Simulation summary

Crystal	Space group	Functional	Remark	Total magnetic moment [μB per formula unit]
CuNiSb2	P-3m1	DFT (r2SCAN)	-	0.00
HfCoPtSi2	Cmme	SCAN	another spin order may be lower	0.93
V2CS	P63/mmc	DFT (r2SCAN)	the magnetic order is undecided	0.00
InKGe4Se6S4	C222_1	r2SCAN+rVV10	-	0.00
Sn7Ga	P-43m	DFT (r2SCAN)	-	0.00
NiCaO2	P4/mmm	DFT (r2SCAN)	doubtful; another spin order may be lower	0.55
CrZn2CdN4	I-4	DFT (r2SCAN)	-	0.00
Al4Ag3InCo2	Amm2	DFT (r2SCAN)	another spin order may be lower	1.28
Na2ReF6	P-3m1	AM05	another spin order may be lower	3.00
Al3Au3Os2	P4/mmm	DFT (r2SCAN)	-	0.00
Ga2Fe7Sc3	R-3m	DFT (r2SCAN)	-	13.04
Ti2O	Pbcn	DFT (r2SCAN)	-	0.00
PbCa3Se4	Pm-3m	r2SCAN+rVV10	-	0.00
AuLaSi	P-6m2	r2SCAN+rVV10	-	0.16
SnCl2	Cm	r2SCAN+rVV10	-	0.00
PbTiZrO2	Cmcm	r2SCAN+rVV10	another spin order may be lower	1.10